First-principles data

When CaSiO3 (wollastonite, P-1) is measured, the formation enthalpy is -1630 kJ/mol, or -3.3788 eV/atom (298 K). cubic calcium metasilicate perovskite in Pm-3m, no. 221 was studied in DFT (r2SCAN), where its E_form equals -3.08 eV per atom.